1. Al4GeO8 in P21/c: r²SCAN, under hydrostatic pressure bulk modulus under hydrostatic pressure 255 GPa